{"compound": "Ni2CuAl", "space_group": "P4/mmm", "method": "PBEsol+DMFT", "Sommerfeld constant [mJ/(mol K²)]": 2.364}
{"compound": "SnVGe2", "space_group": "Pmc2_1", "system": "lattice fixed to that of SnSiGe2", "method": "PBEsol+DMFT", "Sommerfeld constant [mJ/(mol K²)]": 17.932}
{"compound": "Sc2TiRu3Si3", "space_group": "Amm2", "method": "PBEsol+DMFT", "Sommerfeld constant [mJ/(mol K²)]": 10.017}
{"compound": "Fe5Si7", "space_group": "I4mm", "method": "PBEsol+DMFT", "Sommerfeld constant [mJ/(mol K²)]": 52.70}
{"compound": "NiCo2Se4", "space_group": "C2/m", "system": "(010) surface, 5.3 Å film", "method": "PBEsol+DMFT", "Sommerfeld constant [mJ/(mol K²)]": 26.502}
{"compound": "RuCo3Cu", "space_group": "R3m", "method": "PBEsol+DMFT", "Sommerfeld constant [mJ/(mol K²)]": 39.565}
{"compound": "Nb2MnFeIr2Al2", "space_group": "P-4m2", "method": "PBEsol+DMFT", "Sommerfeld constant [mJ/(mol K²)]": 35.024}
{"compound": "Ni3Rh5", "space_group": "P4/mmm", "method": "PBEsol+DMFT", "Sommerfeld constant [mJ/(mol K²)]": 42.936}
{"compound": "WIrNi4", "space_group": "F-43m", "method": "PBEsol+DMFT", "Sommerfeld constant [mJ/(mol K²)]": 25.224}
{"compound": "V7Ru", "space_group": "I4/mmm", "method": "PBEsol+DMFT", "Sommerfeld constant [mJ/(mol K²)]": 27.736}
{"compound": "Ru4Co", "system": "film with its surfaces parallel to the (0001) planes, slab thickness ca. 11 Å, Miller indices {111} in the underlying cubic lattice, Cu substitution at the outermost Ru positions", "method": "PBEsol+DMFT", "Sommerfeld constant [mJ/(mol K²)]": 32.500}
{"compound": "Ti6Sn2O(0001) surface", "space_group": "P-3m1", "system": "9.4 Å thick film", "method": "PBEsol+DMFT", "Sommerfeld constant [mJ/(mol K²)]": 42.462}
{"compound": "HfCoPt2", "space_group": "P4/mmm", "method": "PBEsol+DMFT", "Sommerfeld constant [mJ/(mol K²)]": 18.112}
{"compound": "ZrTi2O", "space_group": "Imma", "method": "PBEsol+DMFT", "remark": "doubtful: the cells may differ in a second way, such as a distortion that only some of them made, so their differences needn't come from the stated change", "Sommerfeld constant [mJ/(mol K²)]": 4.824}
{"compound": "Fe4Ga3Ge", "space_group": "P4/mmm", "method": "PBEsol+DMFT", "Sommerfeld constant [mJ/(mol K²)]": 46.392}
{"compound": "SrCo4P3", "space_group": "P4/mmm", "method": "PBEsol+DMFT", "Sommerfeld constant [mJ/(mol K²)]": 9.760}
{"compound": "Mg4Rh2Ag3(10-10) surface", "space_group": "P-3m1", "system": "3.8 Å thick film", "method": "PBEsol+DMFT", "Sommerfeld constant [mJ/(mol K²)]": 9.585}
{"compound": "Fe4Al3Si(110) surface", "space_group": "P4/mmm", "system": "4.0 Å thick film", "method": "PBEsol+DMFT", "Sommerfeld constant [mJ/(mol K²)]": 118.96}
{"compound": "corundum-type vanadium sesquioxide (V2O3)", "system": "-1% biaxial strain parallel to (11-20)", "method": "PBEsol+DMFT", "Sommerfeld constant [mJ/(mol K²)]": 74.80}
{"compound": "PtNiCuAl3", "space_group": "P4mm", "method": "PBEsol+DMFT", "Sommerfeld constant [mJ/(mol K²)]": 4.206}
{"compound": "Rh2Ni3", "system": "film with its surfaces parallel to the (001) planes, slab thickness ca. 13 Å, Miller indices {110} in the underlying cubic lattice, Pt substitution at the outermost Ni positions", "method": "PBEsol+DMFT", "Sommerfeld constant [mJ/(mol K²)]": 34.980}
{"compound": "1T-titanium diselenide (TiSe2)", "space_group": "P-3m1", "system": "+1.5% [1-100]/[0001] shear strain", "method": "PBEsol+DMFT", "Sommerfeld constant [mJ/(mol K²)]": 1.710}
{"compound": "Mn3FeRu12", "space_group": "Im-3m", "method": "PBEsol+DMFT", "Sommerfeld constant [mJ/(mol K²)]": 106.14}
{"compound": "vanadium dioxide(R) (VO2)", "method": "PBEsol+DMFT", "Sommerfeld constant [mJ/(mol K²)]": 21.597}
{"compound": "VPt3", "space_group": "Pm-3m", "system": "+3% biaxial strain parallel to (001)", "method": "PBEsol+DMFT", "Sommerfeld constant [mJ/(mol K²)]": 44.08}
{"compound": "FeCuSi", "space_group": "Cmcm", "system": "at 4 GPa", "method": "PBEsol+DMFT", "Sommerfeld constant [mJ/(mol K²)]": 12.378}
{"compound": "TiAl3-type VPd3", "method": "PBEsol+DMFT", "Sommerfeld constant [mJ/(mol K²)]": 16.224}
{"compound": "HfRh", "space_group": "P21/m", "method": "PBEsol+DMFT", "Sommerfeld constant [mJ/(mol K²)]": 2.632, "measured": "HfRh (phase not stated): Sommerfeld coefficient = 2.5 mJ/(mol K²) (annealed 2 h at 1300 °C, low-temperature specific heat)"}
{"compound": "YNi2Al", "space_group": "P4/mmm", "method": "PBEsol+DMFT", "Sommerfeld constant [mJ/(mol K²)]": 6.316}
{"compound": "ordered Mn3Ge0.5Si0.5", "space_group": "Pm-3", "method": "PBEsol+DMFT", "remark": "doubtful: the result may owe much to the strain of another method's geometry", "Sommerfeld constant [mJ/(mol K²)]": 56.48}
{"compound": "Co3Ni3Pt2", "space_group": "Pmmm", "method": "PBEsol+DMFT", "Sommerfeld constant [mJ/(mol K²)]": 167.36}
{"compound": "rutile NbO2", "space_group": "P42/mnm", "method": "PBEsol+DMFT", "Sommerfeld constant [mJ/(mol K²)]": 4.245}